RuLa2P [Amm2], Ru-99 Mossbauer data
functional: r2SCAN
δ(Ru) relative to metallic Ru: -0.27 mm/s
Ru quadrupole interaction eQV_zz: 0.57 mm/s
EFG Vzz (Ru): 7.30 ×10²¹ V/m²
EFG asymmetry (Ru): 0.79

RuFeV6 [Cmmm], Ru-99 Mossbauer data
functional: r2SCAN
δ(Ru) relative to metallic Ru: 0.30 mm/s
Ru quadrupole interaction eQV_zz: 0.58 mm/s
EFG Vzz (Ru): 7.46 ×10²¹ V/m²
EFG asymmetry (Ru): 0.04